First-principles data

BiPtBaO6 (P312), -0.5% uniaxial strain parallel to [11-20] / MS2 / electronic density of states near the Fermi level (within about 0.2 eV): 0.880 states/eV per atom
Zn3Mg2Ca (P4/mmm) / DFT-LDA / electronic density of states near the Fermi level (within about 0.2 eV): 0.388 states/eV per atom
Al3Ni2 (P6_3/mmc) / MS2 / electronic density of states near the Fermi level (within about 0.2 eV): 0.450 states/eV per atom
ZnNaCs2F6 (Fm-3m), biaxial ε∥ = -1%, (111) plane / DFT-LDA (remark: doubtful: the average over energy may be far from the value at the Fermi level itself, and can even change the other way) / electronic density of states near the Fermi level (within about 0.2 eV): 1.078 states/eV per atom
Sn4Fe (P4/mcc) / optB88-vdW (remark: doubtful) / electronic density of states near the Fermi level (within about 0.2 eV): 0.426 states/eV per atom
CuBiTe (Pmn21) / HSE (remark: doubtful) / electronic density of states near the Fermi level (within about 0.2 eV): 0.283 states/eV per atom
SbNiF6 (R-3), at 4.5 GPa / BLYP+SOC / electronic density of states near the Fermi level (within about 0.2 eV): 0.298 states/eV per atom / largest local spin magnetic moment μ_spin: 1.487 Bohr magnetons / magnitude of the largest atomic orbital magnetic moment: 0.124 Bohr magnetons
V4Cr (I4/m) / r²SCAN / electronic density of states near the Fermi level (within about 0.2 eV): 1.345 states/eV per atom / GH: 33.15 GPa / VRH Young's modulus: 94.41 GPa / stiffness matrix element C11: 277.4 GPa / stiffness matrix element C12: 186.3 GPa / stiffness matrix element C13: 153.1 GPa